| Crystal | Space group | Method | Magnetic moment [μB per formula unit] |
|---|---|---|---|
| PdRh4Ti5 | Pmmm | r²SCAN | 0.00 |